BaSrMgTaO6 [F-43m] was studied in r2SCAN, where its absolute local spin moment on O including SOC equals 0.17 Bohr magnetons and its total spin moment (SOC included) equals 1.00 μB per formula unit.
Within derived from Eliashberg theory (on r²SCAN's linear response, with PBEsol's spin-orbit correction), W₅Ta [No. 65] is found to have a μ₀H_c(0 K) of 0 mT.
Within r²SCAN shifted to the HSE06 gap, CuFrF₃ [No. 140] is found to have a refractive index perpendicular to the c axis at 589 nm of 1.59 and a c-axis refractive index at 589 nm of 1.73.
BaAl2TeO6 [C2/c] was studied in r2SCAN, where its cV(298 K) equals 0.442 J g⁻¹ K⁻¹.